First-principles data

With PBEsol, we obtain for BaGaAlSeS3 (space group Aem2, #39) a conventional cell volume (Z = 4) of 719.4 Å³.